Simulation summary

## Ti₆Sn₂P (P6̄2m)
Ziman's formula (on r²SCAN's electron-phonon coupling, with PBEsol's spin-orbit correction) results
temperature coefficient of the phonon-limited resistivity at room temperature (r2SCAN, with any spin-orbit correction): 0.386 % per K